Compound & Space group & Theory & Atomic volume [Å^3/atom] \\
\hline
Ti8CoIr & P21/m & PBEsol & 15.1 \\
Ta$_2$AlGaB$_2$ & Pm, monoclinic & LDA & 12.1 \\
Ni$_2$AuSn & Fm$\bar{3}$m, cubic & r2SCAN & 14.4 \\
Au6Zn2Sn & C2/m & r2SCAN & 18.2 \\